HSE gives Rb3Cu2Cl9 (R-3c) a calculated lowest direct bandgap of 1.76 eV.
HSE06 with spin–orbit coupling predicts that electrons in Zn2TeSe (I-42d) has a max. power factor/τ (T = 300 K) of 1.4 ×10¹⁰ W/(m K² s), a max. power factor/τ (T = 600 K) of 3.9 ×10¹⁰ W/(m K² s) and a max. power factor/τ (T = 900 K) of 8.3 ×10¹⁰ W/(m K² s).